Computed values

Within DFT (PBEsol), In2AlPSb2 (space group P3m1) is found to have a cell volume (Z = 1) of 177.5 Å³. Within DFT (PBEsol), Ni₂GeSi (space group Pmc2₁) is found to have a cell volume (8 atoms) of 99.79 Å³. Within r2SCAN meta-GGA, MoW₂Ti₃B₄ (space group Amm2) is found to have a cell volume (Z = 2) of 226.0 Å³. Within r2SCAN+U, V₉Sc₇O₂₄ (space group P1) is found to have a cell volume (Z = 1) of 442.0 Å³ and a volume per atom of 11.05 Å³. Within PET-OMAD-S (machine-learned potential), Al₂PN (space group P-4m2) is found to have a cell volume (Z = 1) of 59.11 Å³. Within HSE06 hybrid DFT, Bi₂CuKO₂Se₂ (space group P-4m2) is found to have a cell volume (8 atoms) of 161.0 Å³. Within r2SCAN meta-GGA, CaSiO3 (space group I4/mcm) is found to have a cell volume (Z = 4) of 182.2 Å³. Within r2SCAN meta-GGA, Cu₄IrNi₄ (space group I4/mmm) is found to have a cell volume of 205.0 Å³ and a number of formula units Z of 2. Within PBE+D3(BJ), InGaPBi (space group R3m) is found to have a cell volume (hexagonal axes) of 345.3 Å³ and a number of formula units Z of 3. Within PET-OMAD-S (machine-learned potential), NbTa₃C₄ (space group C2/m) is found to have a cell volume (16 atoms) of 175.4 Å³. Within DFT (PBEsol), Au4InSn (space group R3) is found to have a cell volume (hexagonal axes) of 350.0 Å³ and a number of atoms in the cell of 18. Within DFT (PBEsol), TaNbSn (space group I4mm) is found to have a cell volume (6 atoms) of 112.0 Å³. Within HISS+SOC, TiTaPd2Si2 (space group Amm2) is found to have a cell volume of 179.1 Å³, a number of formula units Z of 2 and a volume per atom of 14.93 Å³. RuSe₂ (space group P-3m1) was studied in DFT-LDA, where its cell volume (3 atoms) equals 55.03 Å³. Within DFT (PBE), Hf₄CO₃ (space group Pmmm) is found to have a cell volume of 96.46 Å³, a number of formula units Z of 1 and a volume per atom of 12.06 Å³. Within r2SCAN meta-GGA, CaTiB₂O₆ (space group P-31c) is found to have a cell volume of 210.4 Å³, a number of atoms in the cell of 20 and a volume per atom of 10.52 Å³.